First-principles data

Compound & Space group & Case & Method & Remark & Result \\
\hline
ordered BeSn$_{0.5}$Si$_{0.5}$As$_{2}$ & I$\bar{4}$ & (102) face & r2SCAN+rVV10 & - & surface energy σ 1.07 J/m² \\
Ti$_{4}$P$_{3}$ & I$\bar{4}$3d & - & r²SCAN & - & transition temperature T$_{c}$ calculated with μ* set to 0.10 6.1 K; transition temperature T$_{c}$ calculated with μ* set to 0.16 2.6 K \\
ThAl4C4 & P-3m1 & - & r²SCAN & - & density ρ 5.44 g/cm3; formation energy ΔE$_{cp}$ relative to the most competing phases 126 meV per atom; E$_{coh}$ per atom 5.85 eV/atom; Fermi-level density of states 0.16 per eV per atom \\
Mg$_{2}$Cd$_{4}$S$_{3}$Se$_{3}$ & P3m1 & (0001)-plane biaxial strain: -1% & r2SCAN+D3(BJ)-ATM & - & relative permittivity ε$_{r}$ (electronic contribution, averaged over directions) 5.175; mean long-wavelength refractive index 2.275 \\
FePt$_{9}$Ga$_{2}$ & P4/mmm & - & r²SCAN & - & mean Fe Bader volume 9.4 Å³; mean Pt Bader volume 16.5 Å³; mean Ga Bader volume 10.3 Å³ \\
Sr$_{2}$AgIn$_{3}$Sn$_{4}$ & P$\bar{4}$m2 & - & r²SCAN & - & bare Drude plasma energy 4.67 eV; smallest principal value of unscreened ħω_p 1.62 eV; lowest bulk plasmon energy 11.31 eV; total solar absorptance of an opaque surface 39 %; visible light transmittance of a 10 nm film 19 %; width of the hyperbolic region 0.38 eV \\
Ga$_{5}$Al$_{2}$As$_{4}$P$_{3}$ & R3m & - & PET-OMAD-S (machine-learned potential) & - & bulk modulus K 71 GPa \\
Sr$_{2}$P$_{2}$S$_{6}$ & P2$_{1}$/c & - & r²SCAN & - & ε$_{∞}$ 4.54; ionic part of the relative permittivity 3.86; refraction index 2.13; refractive index anisotropy (Δn) 0.037; sub-bandgap reflectance 0.130; electronic part of the polarisability (α$_{el}$) 31.3 Å³ per formula unit \\
BaGe$_{7}$N$_{10}$ & Pc & - & r²SCAN & - & V$_{zz}$(Ba) -8.20 ×10²¹ V/m²; EFG asymmetry parameter η at the Ba site 0.27; absolute value of the nuclear quadrupole coupling constant of barium 46.8 MHz; highest nuclear quadrupole resonance frequency of barium 23.7 MHz \\
Ba3AgTa2O9 & C2/m & - & r²SCAN & - & magnetization M 0.00 Bohr magnetons per atom \\
SrAu$_{6}$Ga$_{4}$ & P$\bar{6}$m2 & - & r²SCAN & - & ΔE$_{f}$ -0.38 eV/atom \\
film of AlB2-type ytterbium disilicide (10$\bar{1}$1) on orthorhombic indium monosulfide (100) & - & - & r2SCAN+rVV10 & this method failed a lab check: work of separation & work of separation W$_{sep}$ 0.861 J/m² \\
amorphous Ti$_{0.57}$Ta$_{0.23}$Pb$_{0.12}$Si$_{0.08}$O$_{1.995}$ & - & - & r2SCAN+rVV10 & a learned potential made the glass & density ρ 5.623 g/cm3; Young modulus 99.443 GPa; mean cationic coordination number ⟨CN⟩ 5.586; mean bond length 2.018 Å; formation energy relative to the pure elements -3.058 eV/atom \\
BaYS$_{2}$F & P4/mmm & - & r2SCAN+rVV10 & - & F 2p PDOS per atom integrated over occupied states 5.6; DOS-weighted average of E − E$_{VBM}$ over occupied F 2p states -5.36 eV \\
Cs2RbHg2Br7 & I4/mmm & - & r2SCAN+rVV10 & - & electron eff. mass (ab plane) 0.25 m0; electron effective mass along c 1.1 m0 \\
BaNpO$_{3}$ & Pm$\bar{3}$m & - & HSE & - & calculated lowest direct bandgap 3.27 eV \\
BaZnGeSe$_{4}$ & Ama2 & T = 300 K & r2SCAN+rVV10 & - & median group velocity of heat-carrying phonons along the direction of highest thermal conductivity 1.4 km s⁻¹; κ-weighted median phonon lifetime for transport along the most conductive direction 14 ps \\
Nb$_{2}$Co$_{5}$NiAl$_{4}$ & I4/mmm & - & GGA-PBEsol & - & ΔE$_{f}$ -0.47 eV/atom \\
ordered Zr$_{0.75}$Ti$_{0.25}$N & Pm$\bar{3}$m & - & r²SCAN & - & V$_{zz}$(Zr) 0.03 ×10²¹ V/m² \\
KCaCl3 & Pm-3m & electrons & HSE06+SOC & - & Seebeck coefficient at 900 K and a carrier concentration of 1e+18 cm⁻³ -537 uV/K; Seebeck coefficient at 900 K and a carrier concentration of 1e+19 cm⁻³ -340 uV/K; Seebeck coefficient at 900 K and a carrier concentration of 1e+20 cm⁻³ -158 uV/K \\
LaFeCoAs$_{2}$ & I$\bar{4}$m2 & - & r2SCAN+SOC & - & Fe orbital magnetic moment (spin quantization axis along [1 $\bar{1}$ 0]) 0.081 μ_B; Co orbital magnetic moment (spin quantization axis along [1 $\bar{1}$ 0]) 0.097 μ_B; cobalt orbital moment m$_{orb}$ for S ∥ c 0.078 μ_B \\
Ba$_{2}$CoIr & R3m & - & r2SCAN+rVV10 & - & worst-axis ρ$_{0λ}$ 58.6 ×10⁻¹⁶ Ω m²; degree of transport spin polarisation 14 % \\
ordered MgTe$_{0.25}$Se$_{0.75}$ & R3m & - & G0W0 with spin-orbit coupling & - & calculated band-gap energy 3.12 eV \\
CaNiGe2O6 & C2/c & at 600 K & r2SCAN+U & - & κ$_{L}$ along a 2.8 W/m-K; lattice thermal conductivity along the b axis 2.5 W/m-K; κ$_{L}$ along c 3.8 W/m-K \\
ordered Hg$_{0.5}$Zn$_{0.5}$S & R3m & - & HSE & - & calculated lowest direct bandgap 1.39 eV \\
SrY$_{6}$Te$_{8}$ & Fm$\bar{3}$m & - & r2SCAN+rVV10 & - & interband imaginary permittivity ε″ at 3 eV 5.9; interband imaginary permittivity ε″ at 5 eV 7.2 \\
AcHClI & R3m & - & LMBJ & - & calculated band-gap energy 4.92 eV \\
ordered Mg$_{0.5}$Cd$_{0.5}$Te & Amm2 & - & r2SCAN+rVV10 & - & bulk modulus K 24 GPa \\
F-43m GaSb(110) on P-4m2 InGaAs2(100) [zincblende (110)], fit 3 & - & - & HSE & this method missed its lab check & VBM of the film relative to the substrate 0.60 eV; CBM of the film relative to the substrate 0.66 eV \\
VRuPtAu & Pmmm & - & r²SCAN & doubtful: two programs disagree under PBEsol & density ρ 15.12 g/cm3 \\
film of rhombohedral sodium yttrium sulfide (0001) on rhombohedral germanium telluride (11$\bar{2}$0) & - & - & r2SCAN+rVV10 & - & work of separation W$_{sep}$ 0.28 J/m²; minimum distance across the interface d$_{min}$ 2.99 Å; interface dipole -1.12 eV \\
Pd$_{5}$IrTe$_{12}$ & C2/m & - & r2SCAN+rVV10 & - & mean Pd Bader volume 17.9 Å³; mean Ir Bader volume 20.3 Å³; mean Te Bader volume 29.2 Å³ \\